Calculated properties

Q: What does PET-OMAD-S (machine-learned potential) give for hcp Mg in #194?
A: The cell volume V (2 atoms) is 44.83 Å³.

Q: What does PBEsol give for Al4NiPtRh2 in #166?
A: The conventional cell volume (hexagonal axes) is 315.3 Å³, the number of atoms in the cell is 24 and the volume per atom is 13.14 Å³.

Task: estimate the PBE result for Ag2ClBr in R-3m.
Answer: unit cell volume (hexagonal axes) 281.3 Å³ and number of atoms in the cell 12

Task: estimate the r2SCAN result for La2Mn12P7 in P-6.
Answer: cell volume (21 atoms) 316.3 Å³

Task: estimate the r2SCAN+rVV10 result for TbPm2Cs3Se6 in #12.
Answer: cell volume V (24 atoms) 795.6 Å³ and volume per atom 33.15 Å³

Q: What does rVV10 give for Hf3S5Se in Cm?
A: The unit cell volume is 419.2 Å³ and the number of formula units Z is 2.

Task: estimate the rev-vdW-DF2 result for C49 HfSi2 in #63.
Answer: volume of the conventional unit cell (Z = 4) 196.0 Å³

Task: estimate the PBEsol result for CsKSe in P42/mmc.
Answer: unit cell volume (6 atoms) 255.8 Å³

Q: What does PBEsol give for Zn3STe2 in C222?
A: The unit cell volume (12 atoms) is 269.2 Å³.

Q: What does r2SCAN give for Ga4Cu8Mn2TiHf in #139?
A: The unit cell volume is 432.0 Å³ and the number of formula units Z is 2.

Task: estimate the r2SCAN result for Nb3Ta in #123.
Answer: unit cell volume (4 atoms) 72.10 Å³

Task: estimate the r2SCAN result for Pt4CoFe5 in #47.
Answer: cell volume (Z = 1) 135.0 Å³